La2Ni2SnSiC2 (space group P4mm, No. 99) by PET-OMat-S (machine-learned potential) => elastic constant C44 42.44 GPa, Poisson's ratio (Hill average) 0.311, longitudinal speed of sound in a polycrystal 4.957 km/s, transverse speed of sound in a polycrystal 2.595 km/s, elastic Debye temperature 331.4 K
SrTiPt2Al (space group I-4m2) by MACE-MPA-0 (machine-learned potential) => elastic constant C44 33.57 GPa, Poisson's ratio (Hill average) 0.344, longitudinal speed of sound in a polycrystal 3.690 km/s, transverse speed of sound in a polycrystal 1.801 km/s, elastic Debye temperature 219.8 K
InGaSTe (space group P-3m1) by rVV10 => elastic constant C44 10.07 GPa, Poisson's ratio (Hill average) 0.295
Fe4Al3 (space group I4/mmm, No. 139) by PET-OMat-S (machine-learned potential) => elastic constant C44 112.2 GPa, Poisson's ratio (Hill average) 0.273, longitudinal speed of sound in a polycrystal 5.936 km/s, transverse speed of sound in a polycrystal 3.316 km/s, elastic Debye temperature 473.3 K
Ba3GaO4F (space group I4/mcm, No. 140) by SevenNet-l3i5 (machine-learned potential) => elastic constant C44 38.99 GPa, Poisson's ratio (Hill average) 0.296, longitudinal speed of sound in a polycrystal 4.533 km/s, transverse speed of sound in a polycrystal 2.439 km/s, elastic Debye temperature 310.6 K
Sn4SSe2Te (space group R3m, No. 160) by PET-MAD-S 1.6 (machine-learned potential) => elastic constant C44 22.56 GPa, Poisson's ratio (Hill average) 0.270, longitudinal speed of sound in a polycrystal 2.930 km/s, transverse speed of sound in a polycrystal 1.646 km/s, elastic Debye temperature 178.6 K
Ni2SnSb (space group P-6m2, No. 187) by PET-OMat-S (machine-learned potential) => elastic constant C44 69.09 GPa, Poisson's ratio (Hill average) 0.323, longitudinal speed of sound in a polycrystal 4.507 km/s, transverse speed of sound in a polycrystal 2.305 km/s, elastic Debye temperature 296.9 K
VWTiRu (space group F-43m, No. 216) by DFT-PBEsol => elastic constant C44 75.55 GPa, Poisson's ratio (Hill average) 0.339, longitudinal speed of sound in a polycrystal 5.694 km/s, transverse speed of sound in a polycrystal 2.813 km/s, elastic Debye temperature 388.2 K
In3PAs2 (space group I-4m2, No. 119) by PET-MAD-S 1.6 (machine-learned potential) => elastic constant C44 35.29 GPa, Poisson's ratio (Hill average) 0.308, Vickers hardness (empirical estimate) 3.887 GPa, longitudinal speed of sound in a polycrystal 4.191 km/s, transverse speed of sound in a polycrystal 2.206 km/s, elastic Debye temperature 243.4 K
Ge4PbC3 (space group P3m1, No. 156) by MACE-MPA-0 (machine-learned potential) => elastic constant C44 18.66 GPa, Poisson's ratio (Hill average) 0.327, longitudinal speed of sound in a polycrystal 3.812 km/s, transverse speed of sound in a polycrystal 1.934 km/s, elastic Debye temperature 252.3 K
Ba2AgCuBi2 (space group P-6m2, No. 187) by MACE-MPA-0 (machine-learned potential) => elastic constant C44 20.73 GPa, Poisson's ratio (Hill average) 0.245, longitudinal speed of sound in a polycrystal 2.828 km/s, transverse speed of sound in a polycrystal 1.644 km/s, elastic Debye temperature 170.5 K
LiLu2NbO6 (space group R3, No. 146) by MACE-MPA-0 (machine-learned potential) => elastic constant C44 55.99 GPa, Poisson's ratio (Hill average) 0.245, longitudinal speed of sound in a polycrystal 4.921 km/s, transverse speed of sound in a polycrystal 2.858 km/s, elastic Debye temperature 401.3 K